Computed values

trigonal Zr2CH(0001) surface (P3m1, #156) by RPA, on RPBE's structures => adsorption energy of CO in the random phase approximation -2.73 eV
half-Heusler TiRhSb(110) surface, sites: 1 by the study of adsorption in the RPA (on RPBE's orbitals and r2SCAN's structures) => adsorption energy of CO in the random phase approximation -1.47 eV